DFT results

We ran r2SCAN on Sb4O7 (P-1) and found that its elastic stiffness C44 is 50.7 GPa, its elastic stiffness C55 is 47.7 GPa, its elastic stiffness C66 is 36.0 GPa, its elastic stiffness C14 is 2.2 GPa, its elastic stiffness C15 is 1.6 GPa and its elastic stiffness C16 is -5.5 GPa.
When InAl2Sb3 (Cc) is calculated with r2SCAN+rVV10, the elastic stiffness C11 is 97.0 GPa, the elastic stiffness C12 is 34.8 GPa, the elastic stiffness C13 is 28.8 GPa, the elastic stiffness C22 is 97.4 GPa, the elastic stiffness C23 is 28.9 GPa and the elastic stiffness C33 is 103 GPa.